* orthorhombic Sc2PtAuGa4 (Amm2): r²SCAN D(EF) 0.24 per eV per atom
* K3AcBi2S6 (C2/m), at 300 K: r²SCAN+rVV10 phonon thermal conductivity along the a axis 1.7 W/(m K), κph ∥ b 1.5 W/(m K), lattice thermal conductivity along the c axis 1.1 W/(m K)
* tetragonal SrMgIrGe2 (I-4m2): r²SCAN magnitude of the Mg quadrupole coupling constant 2.54 MHz, highest Mg NQR frequency 0.763 MHz, Ge-site Vzz 7.38 ×10²¹ V/m², quadrupole asymmetry parameter for germanium 0.56, magnitude of the Ge quadrupole coupling constant 35.0 MHz, highest Ge NQR frequency 5.68 MHz
* cubic HgCd3Te4 (P-43m), n-type conduction: r²SCAN with spin–orbit coupling (remark: The undoped crystal's own electrons and holes change the coefficient by 10 μV/K or more up to 10¹⁸ per cm³ at 900 K, and the second set's often at heavier doping and lower temperature too. Those values hang on the gap, and on giving electrons and holes the same relaxation time. r2SCAN usually makes a gap too narrow. HSE06 gives these bands a gap of 0.82 eV) S at carrier concentration 1e+18 cm⁻³ and T = 600 K -236 uV/K, S at carrier concentration 1e+19 cm⁻³ and T = 600 K -96 uV/K
* orthorhombic Zr6PdC4 (Cmcm): r²SCAN unscreened Drude plasma energy 2.71 eV, smallest principal value of unscreened ħω_p 1.65 eV, lowest plasmon energy 16.07 eV, solar absorptivity of the opaque material 48 %, light transmittance τv of a 10 nm layer 34 %, width of the hyperbolic region 0.00 eV
* rock-salt PbSe, neutral Se vacancy (V_Se), Se-rich: r²SCAN+rVV10 total magnetic moment change ΔM 0.0 μ_B
* FePtNi (P-6m2): PBEsol+DMFT maximum long-time d-shell magnetic moment in the paramagnetic phase 2.600 μ_B, largest unscreened (instantaneous) d-shell local moment 2.812 μ_B
* orthorhombic Ca5Cu2Sn5 (Immm): r²SCAN average atomic basin volume of calcium from Bader analysis 15.2 Å³, average atomic basin volume of copper from Bader analysis 20.6 Å³, average atomic basin volume of tin from Bader analysis 37.9 Å³
* monoclinic C2H6Hg (P2_1/c), +3.38% shear strain between [001] and [010]: rVV10 me* 0.79 m₀
* monoclinic Ba2LaAg5S6 (C2/m), n-type conduction: r²SCAN with spin–orbit coupling S at carrier concentration 1e+18 cm⁻³ and T = 300 K -474 uV/K, S at carrier concentration 1e+19 cm⁻³ and T = 300 K -280 uV/K, S at carrier concentration 1e+20 cm⁻³ and T = 300 K -110 uV/K
* tetragonal ZnGa2HfN4 (I-42m): PBEsol lowest Γ-point phonon frequency excluding acoustic modes (imaginary reported as negative) 155.7 cm-1, mean electronic dielectric constant ε∞ 6.529, polarization-averaged long-wavelength refractive index 2.555, extraordinary minus ordinary refractive index 0.058
* orthorhombic Ba6Bi3O (Cmc2_1): PBEsol magnetization M 0.0 μ_B/atom
* cubic OsSe2 (Pa-3): r²SCAN Os phonon band center 159 cm-1, Se phonon band center 218 cm-1
* tetragonal AgMg2InS4 (I-42m): HSE06 ion-clamped dielectric constant 4.62, real part of the refractive index 2.15, linear birefringence 0.023, reflectance in the transparent region below the gap 0.133, electronic polarisability 24.6 Å³ per formula unit
* orthorhombic Sc2SnAs (Cmcm): r²SCAN optical dielectric constant (real part, 633 nm) 9.4, imaginary relative permittivity (2nk) at 633 nm 16
* cubic CaF2(111) on top of tetragonal PbTiO3(100), fit 2: r²SCAN+rVV10 with HSE06 band edges valence band step from PbTiO3 to CaF2 -3.67 eV, conduction band step from PbTiO3 to CaF2 2.96 eV